First-principles data

compound & space group & case & method & remark & result & lab value \\
\hline
CaMg$_{13}$ & No. 226 & - & DFT-r2SCAN & - & mean Bader charge on calcium atoms 1.41 e & - \\
Ac$_{2}$AsLi$_{6}$P$_{3}$ & No. 8 & - & PET-OMat-S (machine-learned potential) & - & incompressibility 52 GPa & - \\
IrMn$_{3}$ & No. 194 & pressure: 2 GPa & MS2 & - & density of states within about 0.2 eV of the Fermi energy 1.058 states/eV per atom & - \\
NbPt$_{4}$W$_{3}$ & No. 139 & - & DFT-HSE06 & - & min. optical phonon freq. at Γ (imag. as negative) 69.66 cm⁻¹ & - \\
Te$_{6}$Ti$_{3}$V & No. 148 & - & r²SCAN+rVV10 & - & vanadium site moment 2.35 μB; tellurium site moment -0.08 μB & - \\
LiO$_{6}$RuSb$_{2}$ & No. 146 & - & PBEsol+DMFT & - & calculated bandgap 0.00 eV & - \\
FeSeS & P21/c & - & DFT-r2SCAN & - & average volume of iron atoms by Bader partitioning 9.7 Å3; average volume of selenium atoms by Bader partitioning 18.4 Å3; average volume of sulfur atoms by Bader partitioning 16.7 Å3 & - \\
C$_{8}$H$_{20}$Cu$_{3}$N$_{2}$O$_{14}$P$_{4}$ & No. 2 & - & r²SCAN+rVV10 & - & elastic stiffness C44 26.3 GPa; elastic stiffness C55 14.5 GPa; elastic stiffness C66 15.2 GPa; elastic stiffness C14 2.9 GPa; elastic stiffness C15 -2.8 GPa; elastic stiffness C16 -3.4 GPa & - \\
Bi$_{4}$Se$_{3}$Te$_{3}$ & No. 160 & - & GW (G0W0 from r²SCAN) & - & calculated minimum vertical gap between the valence and conduction bands 0.68 eV; Z(VBM) 0.76; Z$_{CBM}$ 0.78 & - \\
(1 1 0) gamma-MnP$_{4}$ surface & - & outermost layer P, subsurface P and MnP, from the bulk band edges & DFT-r2SCAN & - & surface ionisation energy 5.10 eV & - \\
BiCaZr & No. 129 & - & r²SCAN+rVV10 & - & volume per atom 27.5 A^3/atom & - \\
Cd$_{5}$OS$_{4}$ & No. 119 & point defect Vac$_\text{O}$, growth conditions giving the lowest defect formation energy & r²SCAN with HSE06 band edges & further charges may be stable & formation energy ΔE$_{f}$ with the Fermi level at the center of the bandgap -0.44 eV & - \\
CoGaMgO$_{4}$ & No. 74 & - & DFT-r2SCAN & - & ρ 5.329 g cm⁻³; mean distance to the closest neighbouring atom 1.892 Å; lattice parameter along the a axis 5.721 Å; b-axis lattice constant 5.789 Å; lattice parameter c 8.165 Å; average distance from the Co site to its 6 nearest neighbors 1.939 Å & - \\
monoclinic CuO & - & - & LAK & - & local spin moment on Cu 0.64 μB & ordered moment = 0.65 μB (for Cu) \\
K$_{3}$S$_{8}$UY$_{3}$ & No. 166 & - & r²SCAN+rVV10 & - & E$_{f}$ -2.11 eV per atom & - \\
CaCl$_{6}$Hg$_{2}$ & No. 2 & - & r²SCAN+rVV10 & - & valence band DOS mass 2.3 mₑ; N$_{V}$ (300 K) 8.8e+19 per cm³; energy separation between the two highest valence bands 0.00 eV & - \\
AgHfRbS$_{2}$Se & No. 11 & - & r²SCAN+rVV10 & - & energy above the hull (EAH) 0.0 meV atom⁻¹; cohesive energy per atom 4.60 eV per atom; ρ 5.82 g cm⁻³; spin-orbit-corrected formation energy per atom -1.343 eV per atom & - \\
(0 0 1) CoNb$_{4}$P surface & No. 124 & outermost layer a half layer of CoP, subsurface 4 Nb & DFT-r2SCAN & - & specific surface energy 2.43 J m-2 & - \\
FeGe & Pnma & - & DFT-r2SCAN & - & E$_{f}$ 0.06 eV per atom & - \\
B$_{2}$CNi$_{2}$Pr & No. 139 & - & DFT-r2SCAN & - & electrical resistivity due to phonon scattering at 300 K in the direction of highest conductivity (r²SCAN plus any spin-orbit coupling correction) 14.14 μΩ·cm & - \\
CdS$_{4}$Sb$_{2}$ & No. 12 & - & r²SCAN+rVV10 & - & shortest Sb–S bond length 2.49 Å; shortest Cd–S bond length 2.68 Å & - \\
AlPS$_{4}$ & No. 82 & - & DFT-r2SCAN & - & maximum longitudinal piezoelectric modulus e 0.10 C/m2; maximum longitudinal piezoelectric coefficient d$_{33}$* 2.5 pC/N; maximum piezoelectric strain constant in shear 12.3 pC/N; absolute hydrostatic piezoelectric constant d$_{h}$ 0.0 pC/N; highest longitudinal piezoelectric coefficient g 39.7 mV m/N; maximum thickness-mode electromechanical coupling coefficient k_t² 0.2 % & - \\
Na$_{2}$O$_{2}$ & No. 189 & - & DFT-r2SCAN & - & E$_{f}$ -1.20 eV per atom & formation enthalpy = -510 kJ/mol, or -1.32 eV/atom (hexagonal, 298 K) \\
Ca$_{5}$Ir$_{3}$O$_{12}$ & No. 189 & - & DFT-r2SCAN & - & rms displacement of Ca along c at 298 K 0.069 Å; u$_{rms}$ of Ca perpendicular to c at 298 K 0.080 Å; rms displacement of Ir along c at 298 K 0.049 Å; u$_{rms}$ of Ir perpendicular to c at 298 K 0.057 Å; rms displacement of O along c at 298 K 0.071 Å; u$_{rms}$ of O perpendicular to c at 298 K 0.077 Å & - \\